Calculated properties

With PBEsol+DMFT, we obtain for a (100) slab of Sc4TiAs5 (t_film ≈ 8 Å, surface ∥ parent {310}_cubic, outermost Sc → Hf) an electronic specific heat coefficient C_el/T of 15.07 mJ/(mol K²).
With r²SCAN, we obtain for NdPdZn (P-62m) an energy above the convex hull of 12 meV/atom, a density of states at the Fermi level of 0.63 per eV per atom, a γ_band of 4.47 mJ/(mol K²) and a volumetric mass density of 8.39 g/cm^3.